ordered CdSe0.5S0.5 (P3m1), v_S; r2SCAN+rVV10 with HSE06 band edges (remark: further charges may be stable); zero-phonon energy for hole capture at a centre of charge +1: 1.31 eV; classical barrier ΔEb for non-radiative hole capture in the +1 charge state: 0.00 eV
SrGa2O4 (P21/c), Mg on Ga's site, site 4e at 0.4 0.63 0.59; r2SCAN with HSE06 band edges; zero-phonon transition energy for electron capture by the q = 0 defect: 2.97 eV; reorganization energy for electron capture by the q = 0 defect: 1.53 eV; average vibrational quantum for electron capture by a centre of charge 0: 49 meV; Huang–Rhys factor S (lower bound, electron capture, q = 0): 31.3; classical barrier for nonradiative electron capture in the 0 charge state: 0.34 eV; vertical emission energy for radiative electron capture by the 0 state: 1.44 eV
Al4SnO7 (Pmn2_1), N_O, site 4b at 0.22 0.36 0.17; r2SCAN with HSE06 band edges (remark: further charges may be stable); zero-phonon transition energy for electron capture by the q = 0 defect: 2.57 eV; reorganization energy for electron capture by the q = 0 defect: 1.12 eV; average vibrational quantum for electron capture by a centre of charge 0: 73 meV; classical barrier for nonradiative electron capture in the 0 charge state: 0.47 eV; vertical emission energy for radiative electron capture by the 0 state: 1.45 eV; spectral width of the emission at T = 300 K (e⁻ capture, initial q = 0): 0.71 eV
zinc-blende magnesium telluride, v_Te; r2SCAN+rVV10 with HSE06 band edges (remark: further charges may be stable); zero-phonon energy for hole capture at a centre of charge +1: 1.70 eV; structural relaxation energy after a defect of charge +1 captures a hole: 1.03 eV; mean phonon energy ħω for hole capture at q = +1: 19 meV; Huang–Rhys factor S (lower bound, hole capture, q = +1): 53.4; classical barrier ΔEb for non-radiative hole capture in the +1 charge state: 0.11 eV; luminescence band maximum for radiative capture of a hole by the defect with charge +1: 0.66 eV
Ba2SiSe4 (P2_1/m), Si_i; r2SCAN+rVV10 with HSE06 band edges; zero-phonon energy for hole capture at a centre of charge +1: 1.65 eV; structural relaxation energy after a defect of charge +1 captures a hole: 0.95 eV; mean phonon energy ħω for hole capture at q = +1: 14 meV; classical barrier ΔEb for non-radiative hole capture in the +1 charge state: 0.13 eV; luminescence band maximum for radiative capture of a hole by the defect with charge +1: 0.70 eV; FWHM at 300 K of the luminescence from hole capture by a centre of charge +1: 0.53 eV
CaSe2O5 (Pbca), La on Ca's site; r2SCAN with HSE06 band edges (remark: further charges may be stable); zero-phonon energy for hole capture at a centre of charge 0: 2.73 eV; structural relaxation energy after a defect of charge 0 captures a hole: 1.88 eV; mean phonon energy ħω for hole capture at q = 0: 38 meV; Huang–Rhys factor S (lower bound, hole capture, q = 0): 49.5; classical barrier ΔEb for non-radiative hole capture in the 0 charge state: 0.10 eV; luminescence band maximum for radiative capture of a hole by the defect with charge 0: 0.85 eV